Calculated properties

Q: What does r2SCAN+rVV10 give for non-crystalline BAlSiOxNy (B:Al:Si = 46:28:26, O:N = 50:50) (remark: a learned potential made the glass)?
A: The harmonic heat capacity (500 K) is 1.09 J/(g K) and the harmonic heat capacity (600 K) is 1.18 J/(g K).

Q: What does r2SCAN+rVV10 give for non-crystalline La0.27Te0.73O1.865 (remark: a learned potential made the glass)?
A: The harmonic heat capacity (500 K) is 0.405 J/(g K) and the harmonic heat capacity (600 K) is 0.416 J/(g K).

Q: What does r2SCAN+rVV10 give for non-crystalline In0.15Ge0.15Te0.7 (remark: a learned potential made the glass)?
A: The harmonic heat capacity (500 K) is 0.210 J/(g K) and the harmonic heat capacity (600 K) is 0.211 J/(g K).

Q: What does DFT-r2SCAN give for amorphous Fe90Nb5Ta5 (remark: a learned potential made the glass; some cells are partly ordered)?
A: The harmonic heat capacity (500 K) is 0.379 J/(g K) and the harmonic heat capacity (600 K) is 0.382 J/(g K).

Task: estimate the r2SCAN+rVV10 result for amorphous Ge36Si17As16Te31 (remark: a learned potential made the glass).
Answer: harmonic heat capacity (100 K) 0.199 J/(g K), harmonic heat capacity (150 K) 0.240 J/(g K), harmonic heat capacity (200 K) 0.262 J/(g K), harmonic heat capacity (250 K) 0.275 J/(g K), harmonic heat capacity (300 K) 0.282 J/(g K) and harmonic heat capacity (400 K) 0.291 J/(g K)

Task: estimate the r2SCAN+rVV10 result for amorphous Hf60Al16Zr16Ta8 oxide (remark: a learned potential made the glass).
Answer: harmonic heat capacity (500 K) 0.380 J/(g K) and harmonic heat capacity (600 K) 0.393 J/(g K)

Q: What does r2SCAN+rVV10 give for non-crystalline SiOxNy (O:N = 5:95) (remark: a learned potential made the glass)?
A: The harmonic heat capacity (500 K) is 0.954 J/(g K) and the harmonic heat capacity (600 K) is 1.03 J/(g K).

Q: What does DFT-r2SCAN give for amorphous Mo62B28Si10 (remark: a learned potential made the glass)?
A: The harmonic heat capacity (500 K) is 0.354 J/(g K) and the harmonic heat capacity (600 K) is 0.362 J/(g K).

Task: estimate the r2SCAN+rVV10 result for non-crystalline Si0.45Al0.32P0.23O1.955 (remark: a learned potential made the glass).
Answer: harmonic heat capacity (100 K) 0.264 J/(g K), harmonic heat capacity (150 K) 0.417 J/(g K), harmonic heat capacity (200 K) 0.545 J/(g K), harmonic heat capacity (250 K) 0.653 J/(g K), harmonic heat capacity (300 K) 0.743 J/(g K) and harmonic heat capacity (400 K) 0.879 J/(g K)

Q: What does r2SCAN+rVV10 give for non-crystalline HfLaSiOxNy (Hf:La:Si = 50:39:11, O:N = 74:26) (remark: a learned potential made the glass)?
A: The harmonic heat capacity (100 K) is 0.136 J/(g K), the harmonic heat capacity (150 K) is 0.194 J/(g K), the harmonic heat capacity (200 K) is 0.237 J/(g K), the harmonic heat capacity (250 K) is 0.268 J/(g K), the harmonic heat capacity (300 K) is 0.292 J/(g K) and the harmonic heat capacity (400 K) is 0.322 J/(g K).

Q: What does r2SCAN+rVV10 give for non-crystalline Ta0.74Ti0.26O2.37 (remark: a learned potential made the glass)?
A: The harmonic heat capacity (100 K) is 0.140 J/(g K), the harmonic heat capacity (150 K) is 0.210 J/(g K), the harmonic heat capacity (200 K) is 0.264 J/(g K), the harmonic heat capacity (250 K) is 0.305 J/(g K), the harmonic heat capacity (300 K) is 0.336 J/(g K) and the harmonic heat capacity (400 K) is 0.376 J/(g K).

Task: estimate the DFT-r2SCAN result for a-Fe0.64Si0.14B0.22 (remark: a learned potential made the glass).
Answer: harmonic heat capacity (100 K) 0.237 J/(g K), harmonic heat capacity (150 K) 0.348 J/(g K), harmonic heat capacity (200 K) 0.418 J/(g K), harmonic heat capacity (250 K) 0.464 J/(g K), harmonic heat capacity (300 K) 0.495 J/(g K) and harmonic heat capacity (400 K) 0.532 J/(g K)

Task: estimate the r2SCAN+rVV10 result for non-crystalline Al0.53Si0.34Y0.13O1.67 (remark: a learned potential made the glass).
Answer: harmonic heat capacity (100 K) 0.232 J/(g K), harmonic heat capacity (150 K) 0.377 J/(g K), harmonic heat capacity (200 K) 0.501 J/(g K), harmonic heat capacity (250 K) 0.603 J/(g K), harmonic heat capacity (300 K) 0.685 J/(g K) and harmonic heat capacity (400 K) 0.803 J/(g K)

Task: estimate the r2SCAN+rVV10 result for non-crystalline Al0.4Si0.3Mg0.23P0.07O1.605 (remark: a learned potential made the glass).
Answer: harmonic heat capacity (500 K) 1.01 J/(g K) and harmonic heat capacity (600 K) 1.06 J/(g K)

Q: What does r2SCAN+rVV10 give for non-crystalline Ta0.74La0.19Si0.07O2.275 (remark: a learned potential made the glass)?
A: The harmonic heat capacity (500 K) is 0.362 J/(g K) and the harmonic heat capacity (600 K) is 0.375 J/(g K).

Q: What does DFT-r2SCAN give for a-W0.64Nb0.36 (remark: a learned potential made the glass; some cells are partly ordered)?
A: The harmonic heat capacity (500 K) is 0.162 J/(g K) and the harmonic heat capacity (600 K) is 0.163 J/(g K).

Task: estimate the r2SCAN+rVV10 result for non-crystalline Ti0.51Nb0.35Ta0.14O2.245 (remark: a learned potential made the glass).
Answer: harmonic heat capacity (100 K) 0.195 J/(g K), harmonic heat capacity (150 K) 0.303 J/(g K), harmonic heat capacity (200 K) 0.389 J/(g K), harmonic heat capacity (250 K) 0.454 J/(g K), harmonic heat capacity (300 K) 0.502 J/(g K) and harmonic heat capacity (400 K) 0.565 J/(g K)

Q: What does r2SCAN+rVV10 give for amorphous Ga45In45Zn10 oxide (remark: a learned potential made the glass)?
A: The harmonic heat capacity (100 K) is 0.184 J/(g K), the harmonic heat capacity (150 K) is 0.269 J/(g K), the harmonic heat capacity (200 K) is 0.335 J/(g K), the harmonic heat capacity (250 K) is 0.383 J/(g K), the harmonic heat capacity (300 K) is 0.418 J/(g K) and the harmonic heat capacity (400 K) is 0.463 J/(g K).

Task: estimate the r2SCAN+rVV10 result for amorphous Ge35As30Se35 (remark: a learned potential made the glass).
Answer: harmonic heat capacity (500 K) 0.323 J/(g K) and harmonic heat capacity (600 K) 0.325 J/(g K)

Q: What does DFT-r2SCAN give for a-Fe0.66Ta0.1B0.24 (remark: a learned potential made the glass)?
A: The harmonic heat capacity (500 K) is 0.406 J/(g K) and the harmonic heat capacity (600 K) is 0.414 J/(g K).

Q: What does r2SCAN+rVV10 give for amorphous Hf60Zr33Sr7 oxide (remark: a learned potential made the glass)?
A: The harmonic heat capacity (500 K) is 0.376 J/(g K) and the harmonic heat capacity (600 K) is 0.388 J/(g K).

Q: What does r2SCAN+rVV10 give for non-crystalline As0.4Te0.4Ge0.2 (remark: a learned potential made the glass)?
A: The harmonic heat capacity (500 K) is 0.257 J/(g K) and the harmonic heat capacity (600 K) is 0.258 J/(g K).

Q: What does r2SCAN+rVV10 give for non-crystalline Si0.55Li0.33Y0.12O1.445 (remark: a learned potential made the glass)?
A: The harmonic heat capacity (500 K) is 0.969 J/(g K) and the harmonic heat capacity (600 K) is 1.02 J/(g K).

Task: estimate the r2SCAN+rVV10 result for non-crystalline Hf0.53W0.28Ge0.12Ti0.07O2.28 (remark: a learned potential made the glass; the cells have voids).
Answer: harmonic heat capacity (500 K) 0.369 J/(g K) and harmonic heat capacity (600 K) 0.383 J/(g K)

Task: estimate the r2SCAN+rVV10 result for non-crystalline C–H (67 at.% C and 33 at.% H, mass density 2.654 g cm⁻³) (remark: a learned potential made the glass; the glass is under strong stress).
Answer: harmonic heat capacity (100 K) 0.0759 J/(g K), harmonic heat capacity (150 K) 0.200 J/(g K), harmonic heat capacity (200 K) 0.362 J/(g K), harmonic heat capacity (250 K) 0.546 J/(g K), harmonic heat capacity (300 K) 0.741 J/(g K) and harmonic heat capacity (400 K) 1.12 J/(g K)

Q: What does r2SCAN+rVV10 give for amorphous Si49C40N11 at 2.800 g/cm³ (remark: a learned potential made the glass)?
A: The harmonic heat capacity (500 K) is 0.998 J/(g K) and the harmonic heat capacity (600 K) is 1.06 J/(g K).

Task: estimate the r2SCAN+rVV10 result for non-crystalline Al0.7Mg0.24Y0.06O1.38 (remark: a learned potential made the glass).
Answer: harmonic heat capacity (500 K) 0.965 J/(g K) and harmonic heat capacity (600 K) 1.01 J/(g K)

Task: estimate the r2SCAN+rVV10 result for non-crystalline Al0.78P0.22O1.72 (remark: a learned potential made the glass).
Answer: harmonic heat capacity (100 K) 0.239 J/(g K), harmonic heat capacity (150 K) 0.403 J/(g K), harmonic heat capacity (200 K) 0.546 J/(g K), harmonic heat capacity (250 K) 0.665 J/(g K), harmonic heat capacity (300 K) 0.762 J/(g K) and harmonic heat capacity (400 K) 0.902 J/(g K)

Q: What does DFT-r2SCAN give for a-Fe0.42Co0.31Mo0.15Ta0.12 (remark: a learned potential made the glass; some cells are partly ordered)?
A: The harmonic heat capacity (100 K) is 0.188 J/(g K), the harmonic heat capacity (150 K) is 0.245 J/(g K), the harmonic heat capacity (200 K) is 0.273 J/(g K), the harmonic heat capacity (250 K) is 0.288 J/(g K), the harmonic heat capacity (300 K) is 0.297 J/(g K) and the harmonic heat capacity (400 K) is 0.306 J/(g K).

Task: estimate the r2SCAN+rVV10 result for non-crystalline Al0.77La0.18Si0.05O1.525 (remark: a learned potential made the glass).
Answer: harmonic heat capacity (500 K) 0.744 J/(g K) and harmonic heat capacity (600 K) 0.781 J/(g K)

Task: estimate the r2SCAN+rVV10 result for amorphous Si61Y39 oxide (remark: a learned potential made the glass).
Answer: harmonic heat capacity (100 K) 0.226 J/(g K), harmonic heat capacity (150 K) 0.345 J/(g K), harmonic heat capacity (200 K) 0.439 J/(g K), harmonic heat capacity (250 K) 0.514 J/(g K), harmonic heat capacity (300 K) 0.574 J/(g K) and harmonic heat capacity (400 K) 0.662 J/(g K)

Q: What does r2SCAN+rVV10 give for non-crystalline Ta0.82Zr0.18O2.41 (remark: a learned potential made the glass)?
A: The harmonic heat capacity (500 K) is 0.368 J/(g K) and the harmonic heat capacity (600 K) is 0.381 J/(g K).